{"formula": "HfTi4N5", "sg": "Immm, orthorhombic", "xc": "SevenNet-l3i5 (machine-learned potential)", "unit-cell volume [Å³]": 201.2, "number of formula units Z": 2, "volume per atom [Å³]": 10.06}
{"formula": "HfTiGa2Sb2", "sg": "Imma, orthorhombic", "xc": "DFT-HSE06", "unit-cell volume [Å³]": 486.8, "number of formula units Z": 4, "volume per atom [Å³]": 20.28}
{"formula": "SrVO2H", "sg": "P4/mmm, tetragonal", "xc": "SevenNet-l3i5 (machine-learned potential)", "unit-cell volume [Å³]": 59.80, "number of atoms in the cell": 5}
{"formula": "YScS3", "sg": "Pnma", "xc": "DFT-r2SCAN", "unit-cell volume (Z = 4) [Å³]": 426.0}
{"formula": "Sn3Si2GeN8", "sg": "Cm", "xc": "DFT-PBEsol", "unit-cell volume (28 atoms) [Å³]": 308.1, "volume per atom [Å³]": 11.00}
{"formula": "IrPt3", "sg": "P4/mmm, tetragonal", "xc": "PET-OMat-S (machine-learned potential)", "unit-cell volume [Å³]": 61.33, "number of atoms in the cell": 4}
{"formula": "MnCo5Ni4", "sg": "Pmmm", "xc": "DFT-r2SCAN", "remark": "doubtful", "unit-cell volume [Å³]": 110.3, "number of formula units Z": 1}
{"formula": "Au5Se", "sg": "P-62m, hexagonal", "xc": "DFT-PBEsol", "unit-cell volume [Å³]": 104.8, "number of formula units Z": 1}
{"formula": "Zr5Te4", "sg": "I4/m, tetragonal", "xc": "DFT-PBEsol", "unit-cell volume (18 atoms) [Å³]": 438.1}
{"formula": "NbVNi8", "sg": "Pmmm, orthorhombic", "xc": "SevenNet-l3i5 (machine-learned potential)", "unit-cell volume (10 atoms) [Å³]": 117.3}
{"formula": "ordered Mg0.5Cd0.5Se", "sg": "P-4m2, tetragonal", "xc": "HSEsol", "unit-cell volume [Å³]": 107.4, "number of atoms in the cell": 4}
{"formula": "Ti4V2Ge5", "sg": "Ibam, orthorhombic", "xc": "DFT-PBEsol", "unit-cell volume [Å³]": 650.0, "number of formula units Z": 4, "volume per atom [Å³]": 14.77}
{"formula": "Nb3Se", "sg": "Pm-3n, cubic", "xc": "DFT-r2SCAN", "unit-cell volume [Å³]": 135.9, "number of atoms in the cell": 8}
{"formula": "SrZnF4", "sg": "Cmcm, orthorhombic", "xc": "DFT-r2SCAN", "unit-cell volume [Å³]": 339.0, "number of atoms in the cell": 24, "volume per atom [Å³]": 14.13}
{"formula": "Ne", "sg": "Fm-3m, cubic", "xc": "PET-OMat-S+D3(BJ) (machine-learned potential)", "unit-cell volume [Å³]": 80.66, "number of atoms in the cell": 4, "volume per atom [Å³]": 20.16}
{"formula": "MgCu2Sn", "sg": "P63/mmc", "xc": "MACE-MPA-0 (machine-learned potential)", "unit-cell volume [Å³]": 134.2, "number of formula units Z": 2}
{"formula": "Hf3Nb3CoSb2", "sg": "P-62m", "xc": "DFT-HSE06", "unit-cell volume (9 atoms) [Å³]": 171.1, "volume per atom [Å³]": 19.01}
{"formula": "Y2Al3B3N8", "sg": "Pm, monoclinic", "xc": "DFT-PBEsol", "unit-cell volume [Å³]": 162.4, "number of atoms in the cell": 16}
{"formula": "TaNbInGe", "sg": "P-3m1, trigonal", "xc": "DFT-HSE06", "remark": "doubtful: it relaxed to a cell whose proportions differ from the given one's by over 8%", "unit-cell volume (Z = 2) [Å³]": 155.3}
{"formula": "MgPt6Sn", "sg": "P4/mmm, tetragonal", "xc": "DFT-PBEsol", "unit-cell volume (Z = 1) [Å³]": 123.9}
{"formula": "Ag3O", "sg": "R-3c, rhombohedral", "xc": "DFT-r2SCAN", "unit-cell volume (hexagonal axes) [Å³]": 379.0, "number of formula units Z": 6, "volume per atom [Å³]": 15.79}
{"formula": "ZrS", "sg": "P4/nmm, tetragonal", "xc": "MACE-MPA-0 (machine-learned potential)", "unit-cell volume [Å³]": 72.50, "number of formula units Z": 2}
{"formula": "PrO", "sg": "Fm-3m", "xc": "DFT-r2SCAN", "unit-cell volume [Å³]": 131.2, "number of atoms in the cell": 8}
{"formula": "ThOSe", "sg": "P4/nmm, tetragonal", "xc": "DFT-PBE", "unit-cell volume [Å³]": 116.1, "number of formula units Z": 2}
{"formula": "KAu3S2", "sg": "C2/m, monoclinic", "xc": "DFT-PBE", "unit-cell volume [Å³]": 678.5, "number of formula units Z": 4, "volume per atom [Å³]": 28.27}
{"formula": "Mn2Co6H", "sg": "Fm-3m, cubic", "xc": "DFT-r2SCAN", "unit-cell volume (Z = 4) [Å³]": 382.0}
{"formula": "alpha-Sr2VO4", "xc": "DFT-PBE", "unit-cell volume [Å³]": 187.5, "number of atoms in the cell": 14}
{"formula": "Pd3Cu", "sg": "P63/mmc, hexagonal", "xc": "PET-MAD-S 1.6 (machine-learned potential)", "unit-cell volume [Å³]": 113.5, "number of formula units Z": 2}
{"formula": "GeTe2", "sg": "Fdd2", "xc": "DFT-PBEsol", "unit-cell volume (Z = 24) [Å³]": 2538, "volume per atom [Å³]": 35.24}
{"formula": "Al5GaP4As2", "sg": "Cm, monoclinic", "xc": "DFT-HSE06", "unit-cell volume [Å³]": 509.2, "number of formula units Z": 2, "volume per atom [Å³]": 21.21}
{"formula": "PdPtBi4", "sg": "P21/c", "xc": "r²SCAN+rVV10", "unit-cell volume [Å³]": 305.8, "number of formula units Z": 2}
{"formula": "BaCaAu2Ag2", "sg": "C2/m, monoclinic", "xc": "DFT-PBEsol", "unit-cell volume [Å³]": 296.9, "number of formula units Z": 2}